{"formula": "tetragonal FeIr9Ru2", "sg": "P4/mmm, no. 123", "xc": "r2SCAN + spin-orbit coupling", "mL(Fe) with spins along the a direction [μB]": 0.086, "mL(Ru) with spins along the a direction [μB]": 0.018, "Fe orbital moment for magnetization along the c axis [μB]": 0.085}
{"formula": "monoclinic Ca2K3Te6U", "sg": "C2/m, no. 12", "xc": "r2SCAN+rVV10", "calculated minimum direct energy gap [eV]": 1.14, "calculated E_gap with SO coupling [eV]": 1.00}
{"formula": "orthorhombic BeCd2O3", "sg": "Cmc21, no. 36", "case": "Li incorporated on the Be sublattice (Li_{Be})", "xc": "DD-RSH-CAM", "remark": "further charges may be stable", "E(1−/1+) - E_VBM [eV]": 1.46, "E_CBM - E(1−/1+) [eV]": 1.64}
{"formula": "γ-Li3PS4", "xc": "r2SCAN+rVV10", "calculated band gap [eV]": 3.11}
{"formula": "monoclinic Ag2Al2STe3", "sg": "C2, no. 5", "case": "Sr incorporated on the Ag sublattice (Sr_{Ag}), in the growth that favours it most", "xc": "r2SCAN+rVV10 with HSE06 band edges", "formation energy at the VBM for charge state +1 [eV]": 0.77, "formation energy at the VBM for charge state 0 [eV]": 2.87, "formation energy at the VBM for charge state -1 [eV]": 4.62}
{"formula": "orthorhombic CaCuPdY", "sg": "Amm2, no. 38", "xc": "r2SCAN", "atomic volume [Å3/atom]": 22.6}
{"formula": "B2 LaMg", "sg": "Pm-3m, no. 221", "observed": "a = 3.973 Å (CsCl type)", "xc": "r2SCAN", "lattice parameter along the a axis [angstrom]": 3.982}
{"formula": "orthorhombic P5Tl", "sg": "Pmc21, no. 26", "xc": "r2SCAN", "n (E ∥ a)": 3.272, "nb": 2.986, "n (E ∥ c)": 3.288}
{"formula": "rhombohedral NbV8Zr3", "sg": "R3m, no. 160", "xc": "r2SCAN", "plasma frequency ωp [eV]": 2.63, "√⟨v_F²⟩ [×10⁵ m/s]": 1.67, "resistivity–mean free path product (ρλ) [×10⁻¹⁶ Ω m²]": 13.4, "ħω_p,min [eV]": 2.17, "Drude plasma energy (maximum over directions) [eV]": 2.84, "ρλ product along the best axis [×10⁻¹⁶ Ω m²]": 11.9}
{"formula": "RbTlI2Br2", "sg": "Pnma", "xc": "HSE06", "calculated minimum direct energy gap [eV]": 2.58, "density ρ [g/cc]": 3.90, "energy relative to competing phases [meV per atom]": 21}
{"formula": "monoclinic Hg2S3SeZn2", "sg": "Cm, no. 8", "xc": "r2SCAN+SOC", "calculated maximum gap around the Fermi energy [eV]": 0.768, "calculated occupied-unoccupied gap [eV]": 0.768}
{"formula": "orthorhombic GaLiSe2", "xc": "r2SCAN shifted to the HSE06 gap", "long-wavelength refractive index": 2.31, "clamped-ion dielectric permittivity ε(∞)": 5.34, "real part of the complex refractive index at 589 nm": 2.44, "static electronic birefringence": 0.019, "birefringence at a wavelength of 589 nm": 0.029, "Abbe's number": 13}
{"formula": "triclinic Fe7O18Ti5", "sg": "P1, no. 1", "xc": "r2SCAN+U", "compression modulus [GPa]": 189}
{"formula": "tetragonal LiO2Rb5Se", "sg": "P4/mmm, no. 123", "xc": "r2SCAN + spin-orbit coupling", "spin splitting ΔEVB [meV]": 0.00, "linear spin-splitting coefficient for holes [eV Å]": 0.00, "CB spin splitting [meV]": 0.00, "conduction-band spin-splitting constant α [eV Å]": 0.00}
{"formula": "cubic Hf6OZn6", "sg": "Fd-3m, no. 227", "xc": "r2SCAN", "bare Drude plasma energy [eV]": 2.08, "lowest volume plasmon energy Ep [eV]": 15.44, "solar absorptance of an opaque sample [%]": 44, "visible light transmission (VLT) through a 10 nm film [%]": 23, "avg. Im ε_inter for λ from 800 to 2500 nm": 37}
{"formula": "monoclinic AuPS2", "sg": "Cm, no. 8", "xc": "r2SCAN+D3(BJ)", "atomic volume [Å3/atom]": 21.6}